We ran r2SCAN + spin-orbit coupling on Cs3RbK4Br8 (R-3m) and found that its r²SCAN energy gap with spin-orbit interaction is 4.82 eV.
When Sr$_2$DyNbO$_6$ (P2$_1$/c, monoclinic) is calculated with r²SCAN (remark: 4f levels left out), the hull distance is 0.0 meV per atom and the ρ is 6.21 g/cm^3.
We ran PET-OMAD-S (machine-learned potential) on AuAlSe2 (P42/m) and found that its mean atomic volume is 27.0 Å³/atom.
We ran r²SCAN on kesterite-type copper zinc tin sulphide (at a pressure of 16 GPa) and found that its hole eff. mass (directional harmonic avg.) is 0.361 m₀.
We ran r2SCAN+U on Ti$_2$VO$_6$ (P2$_1$, monoclinic) and found that its bulk elastic modulus is 201 GPa.
When HoBeSi (I4$_1$md, tetragonal) is calculated with r²SCAN, the mean atomic volume is 17.2 Å³/atom.
We ran HSE06 on Rb$_2$LiFeCl$_6$ (Fm-3m, cubic) and found that its theoretical minimum direct band gap is 2.92 eV.
We ran SG4 on Pt$_2$SeS (Fmmm, orthorhombic) and found that its formation energy is -0.28 eV per atom.
When AgCo$_4$MnSe$_8$ (F-43m, cubic) is calculated with r2SCAN-L, the mean density of states in a window of roughly ±0.4 eV centred on E$_F$ is 0.344 states/eV per atom, the spin polarization ratio near the Fermi energy is 39.37 % and the largest single-site spin moment (m$_{max}$) is 3.928 μ_B.
We ran r²SCAN on Zr$_5$Co (P4/mmm, tetragonal) (shear strain of +4.5% between the [100] and [001] directions) (remark: without LO-TO splitting) and found that its ω$_{max}$(Γ) is 206 cm-1.
We ran optB88-vdW on a (110)-oriented NbNi$_2$Al surface (P4/mmm, tetragonal) (5.9 Å thick film) (remark: doubtful) and found that its mean density of states in a window of roughly ±0.2 eV centred on E$_F$ is 0.651 states/eV per atom.
We ran r²SCAN on indium monobromide (InBr) (Cmcm, orthorhombic) (structure relaxed with r2SCAN+D4) (remark: of the electrons alone, at long wavelengths) and found that its refractive index n is 2.68 and its birefringence Δn is 0.324.